Calculated properties

Cs24SrPr7O24 (space group Cm) was studied in r²SCAN0 (remark: 4f moments left out; the magnetic order is undecided), where its magnetic moment equals 1.00 μB per formula unit.